First-principles data

formula, space group, functional, result
CuScSnS4, Imma, r2SCAN meta-GGA, vibrational entropy (50 K) 18.9 J/(mol K); vibrational entropy (100 K) 63.0 J/(mol K); vibrational entropy (200 K) 145.6 J/(mol K); vibrational entropy (298 K) 205.8 J/(mol K); vibrational entropy (600 K) 322.0 J/(mol K); vibrational entropy (1000 K) 409.5 J/(mol K)
ThPu2N4, Cmcm, r2SCAN meta-GGA, energy above hull 3 meV/atom; cohesive energy 6.07 eV/atom; states at Fermi level 0.13 per eV per atom; unenhanced Sommerfeld coefficient 2.10 mJ/(mol K²); density 12.05 g/cm³; formation energy with spin-orbit coupling -1.597 eV/atom
TiPt3Al2, P-3m1, r2SCAN meta-GGA, energy above hull 80 meV/atom; cohesive energy 5.81 eV/atom; states at Fermi level 0.52 per eV per atom; unenhanced Sommerfeld coefficient 7.32 mJ/(mol K²); density 12.66 g/cm³; formation energy with spin-orbit coupling -0.972 eV/atom
NbCr3C4, Pm-3m, PBEsol+DMFT, electronic heat capacity coefficient γ 57.128 mJ/(mol K²)